YScRuRh (space group P4mm) by r2SCAN -> product of resistivity and electron mean free path along the least favourable axis 11.8 ×10⁻¹⁶ Ω m²
La3CoIn (space group C2/m) by r2SCAN -> product of resistivity and electron mean free path along the least favourable axis 30.8 ×10⁻¹⁶ Ω m²
SrIr₂Zn (space group R3̄m, #166) by r2SCAN -> product of resistivity and electron mean free path along the least favourable axis 245 ×10⁻¹⁶ Ω m², spin polarization P of the electric current 18 %
CeCr2Si2C (space group P4/mmm) by r2SCAN -> product of resistivity and electron mean free path along the least favourable axis 21.2 ×10⁻¹⁶ Ω m², spin polarization P of the electric current 15 %
Sc₃TiCo₄ (space group P4/mmm, #123) by r2SCAN -> product of resistivity and electron mean free path along the least favourable axis 16.5 ×10⁻¹⁶ Ω m², spin polarization P of the electric current 56 %
Au₆Zn₈Ge (space group R3̄, #148) by r2SCAN -> product of resistivity and electron mean free path along the least favourable axis 22.2 ×10⁻¹⁶ Ω m²
Ni4B3 (space group C2/c) by r2SCAN -> product of resistivity and electron mean free path along the least favourable axis 19.4 ×10⁻¹⁶ Ω m²
La8RuRh5 (space group I-4) by r2SCAN -> product of resistivity and electron mean free path along the least favourable axis 42.3 ×10⁻¹⁶ Ω m²
La₃MgGa₂ (space group P3̄m1, #164) by r2SCAN -> product of resistivity and electron mean free path along the least favourable axis 35.6 ×10⁻¹⁶ Ω m²
Ca₃Mg₇Zn₂ (space group R3̄m, #166) by r2SCAN -> product of resistivity and electron mean free path along the least favourable axis 16.6 ×10⁻¹⁶ Ω m²
Ni₄SbAs (space group Imma, #74) by r2SCAN -> product of resistivity and electron mean free path along the least favourable axis 18.3 ×10⁻¹⁶ Ω m²
SrLaNi₂Sn₄ (space group Amm2, #38) by r2SCAN -> product of resistivity and electron mean free path along the least favourable axis 31.7 ×10⁻¹⁶ Ω m²
PtCuAuIn (space group I4̄m2, #119) by r2SCAN -> product of resistivity and electron mean free path along the least favourable axis 13.2 ×10⁻¹⁶ Ω m²
Ta₆MnSn₂ (space group P6̄2m, #189) by r2SCAN -> product of resistivity and electron mean free path along the least favourable axis 31.5 ×10⁻¹⁶ Ω m², spin polarization P of the electric current 28 %
Bi2Te3-type indium(III) telluride by r2SCAN+rVV10 -> product of resistivity and electron mean free path along the least favourable axis 74.3 ×10⁻¹⁶ Ω m²
Ti₅Zn₂C₃ (space group R3̄m, #166) by r2SCAN -> product of resistivity and electron mean free path along the least favourable axis 72.9 ×10⁻¹⁶ Ω m²
SrRhSn (space group P4/nmm, #129) by r2SCAN+rVV10 -> product of resistivity and electron mean free path along the least favourable axis 24.5 ×10⁻¹⁶ Ω m²
Ce₂Pb₃Bi₃ (space group Pmmm, #47) by r2SCAN+rVV10 -> product of resistivity and electron mean free path along the least favourable axis 18.5 ×10⁻¹⁶ Ω m²
Y3Ni2Sn4 (space group C2/m) by r2SCAN -> product of resistivity and electron mean free path along the least favourable axis 48.4 ×10⁻¹⁶ Ω m²
LaCu₂GaSn (space group P4/nmm, #129) by r2SCAN -> product of resistivity and electron mean free path along the least favourable axis 20.7 ×10⁻¹⁶ Ω m²
La5MgIn6 (space group Immm) by r2SCAN -> product of resistivity and electron mean free path along the least favourable axis 40.2 ×10⁻¹⁶ Ω m²
SrMg₂Au₃ (space group Cmcm, #63) by r2SCAN -> product of resistivity and electron mean free path along the least favourable axis 19.9 ×10⁻¹⁶ Ω m²
MnFe2B4 (space group Immm) by r2SCAN -> product of resistivity and electron mean free path along the least favourable axis 34.1 ×10⁻¹⁶ Ω m²
CaNiRh (space group Imma, #74) by r2SCAN -> product of resistivity and electron mean free path along the least favourable axis 18.2 ×10⁻¹⁶ Ω m²